Calculated properties

Al6MnSi2 (No. 189) by r²SCAN → average Bader charge of Mn -3.33 e, average Bader charge of Al 1.38 e, average Bader charge of Si -2.48 e
RhCoP (No. 129) by r²SCAN → average Bader charge of Co 0.19 e, average Bader charge of Rh 0.02 e, average Bader charge of P -0.21 e
NiTa2As (No. 38) by r²SCAN → average Bader charge of Ta 1.04 e, average Bader charge of Ni -0.84 e, average Bader charge of As -1.23 e
Ga3Cu2 (No. 15) by r²SCAN → average Bader charge of Cu -0.24 e, average Bader charge of Ga 0.16 e
Y4C2BiS (P-6m2) by r²SCAN → average Bader charge of Y 1.79 e, average Bader charge of C -2.32 e, average Bader charge of Bi -1.05 e, average Bader charge of S -1.48 e
Zr4TiTe8 (R-3m) by r²SCAN+rVV10 → average Bader charge of Zr 1.69 e, average Bader charge of Ti 1.34 e, average Bader charge of Te -1.01 e
Nb6CoGa (Pm-3) by r²SCAN → average Bader charge of Nb 0.33 e, average Bader charge of Co -1.04 e, average Bader charge of Ga -0.96 e
RuNiYSi2 (No. 119) by r²SCAN → average Bader charge of Y 1.74 e, average Bader charge of Ni -0.45 e, average Bader charge of Ru -1.29 e, average Bader charge of Si 0.00 e